Calculated properties

BaCa2LaCu [No. 123] was studied in r2SCAN meta-GGA, where its ΔH_f equals 0.03 eV/atom.
NbVNiRh [No. 47] was studied in r2SCAN meta-GGA, where its ΔH_f equals -0.29 eV/atom.
Ti4RhAg [No. 123] was studied in mBEEF, where its ΔH_f equals -0.40 eV/atom.
ZrPd2Zn3 [No. 99] was studied in r2SCAN meta-GGA, where its ΔH_f equals -0.45 eV/atom.